Calculated properties

AuAlBi in P4/nmm; r²SCAN; plasma frequency 6.99 eV; rms Fermi velocity 10.9 ×10⁵ m/s; resistivity times mean free path 11.4 ×10⁻¹⁶ Ω m²; lowest plasma frequency 6.25 eV; highest plasma frequency 7.34 eV; resistivity times mean free path along best axis 10.7 ×10⁻¹⁶ Ω m²